Simulation summary

| Crystal | Space group | Theory | Result |
|---|---|---|---|
| GaAs | - | MACE-MPA-0 (machine-learned potential) | volume of the conventional unit cell 189.0 Å³; number of atoms in the cell 8 |
| rhombohedral MgGa₂Te₄ | R3̄m, #166 | HSE06+D3 | volume of the unit cell (hexagonal axes, Z = 3) 611.1 Å³; volume per atom 29.10 Å³ |
| hexagonal Mg₃HfO₅ | P6₃/mmc, #194 | r2SCAN | unit cell volume 242.8 Å³; number of atoms in the cell 18; volume per atom 13.49 Å³ |
| hexagonal LuPtSn | P6̄2m, #189 | PBE | conventional cell volume 191.5 Å³; number of atoms in the cell 9 |
| Cu3O2(ClO4)2 | R-3m | r2SCAN+rVV10 | cell volume (hexagonal axes) 589.0 Å³; number of atoms in the cell 45 |
| SnTaSe2 | P-6m2 | PBE | unit-cell volume (4 atoms) 96.20 Å³ |
| monoclinic NaSe | C2/m, #12 | r2SCAN | volume of the conventional unit cell (8 atoms) 194.5 Å³ |
| Sc2GeO2 | I4/mmm | BEEF-vdW | cell volume V 164.2 Å³; number of atoms in the cell 10; volume per atom 16.42 Å³ |